| Compound | Space group | Method | Remark | Result |
|---|---|---|---|---|
| C₉Mg₉SeTe₂ | P6̄2m, #189 | GGA-PBEsol | - | cell volume 316.0 Å³; number of formula units Z 1; volume per atom 15.05 Å³ |
| GaSe | P3̄m1, #164 | HSE06+D3 | - | cell volume (4 atoms) 94.52 Å³ |
| C₁₄H₁₃BrO₄ | P1̄, #2 | r2SCAN+rVV10 | - | cell volume 627.2 Å³; number of atoms in the cell 64 |
| Zr3C | R-3c | GGA-PBEsol | - | cell volume (hexagonal axes) 441.7 Å³; number of atoms in the cell 24 |
| Hf3B3C | Cmcm | GGA-PBEsol | - | cell volume (Z = 4) 318.4 Å³ |
| Sr2AgAu | Amm2 | r²SCAN | - | cell volume 243.2 Å³; number of atoms in the cell 8 |
| Nb₃Se₈Ta | P2/m, #10 | GFN1-xTB (tight binding) | - | cell volume 221.1 Å³; number of formula units Z 1; volume per atom 18.43 Å³ |
| As₂Cu₄Sr | R3̄m, #166 | r²SCAN | - | cell volume (hexagonal axes) 354.0 Å³; number of formula units Z 3 |
| Al₂KNaS₂Te₂ | P42₁2, #90 | r2SCAN+rVV10 | - | cell volume 419.4 Å³; number of formula units Z 2; volume per atom 26.21 Å³ |
| MgPd₂Sn | I4/mmm, #139 | r²SCAN | - | cell volume 267.8 Å³; number of formula units Z 4; volume per atom 16.74 Å³ |
| K3VBi2O9 | P4/mmm | GGA-PBEsol | - | cell volume (Z = 1) 204.9 Å³ |
| C14 Mn₂Nb | - | MACE-MPA-0 (machine-learned potential) | - | cell volume 157.9 Å³; number of formula units Z 4 |
| BrPZn₂ | P2, #3 | GGA-PBEsol | - | cell volume 249.2 Å³; number of formula units Z 3 |
| 2H-Se₂W | - | BLYP | it relaxed far from the starting structure | cell volume 259.4 Å³; number of formula units Z 2 |
| CoPt₂Rh | R3̄m, #166 | PET-OMat-S (machine-learned potential) | - | cell volume (hexagonal axes) 170.6 Å³; number of atoms in the cell 12 |
| CdI2-type SiS2 | P-3m1 | rev-vdW-DF2 | - | cell volume (3 atoms) 54.50 Å³ |
| IrSr₃ | Cmcm, #63 | rev-vdW-DF2 | - | cell volume 562.1 Å³; number of formula units Z 4 |
| HgIn₄Pd | R3̄m, #166 | PET-MAD-S 1.6 (machine-learned potential) | - | cell volume (hexagonal axes, Z = 3) 431.9 Å³; volume per atom 23.99 Å³ |
| AuGa₂Ta | P4/mmm, #123 | PET-OMat-S (machine-learned potential) | - | cell volume 66.44 Å³; number of formula units Z 1; volume per atom 16.61 Å³ |
| Cr₂GaRu₃ | P4/mmm, #123 | GGA-PBEsol | - | cell volume (Z = 1) 77.34 Å³ |
| Bi₂O₄Sr | R3̄m, #166 | r2SCAN+D3(BJ) | - | cell volume (hexagonal axes, Z = 3) 403.1 Å³ |
| InO₄Sb | P2/c, #13 | GGA-PBE | - | cell volume (12 atoms) 150.8 Å³ |
| O₆Sn₂TiZr | P4/mmm, #123 | GGA-PBEsol | - | cell volume 129.4 Å³; number of atoms in the cell 10 |
| SnPb2Si5 | Cm | MACE-MPA-0 (machine-learned potential) | - | cell volume 425.8 Å³; number of atoms in the cell 16; volume per atom 26.61 Å³ |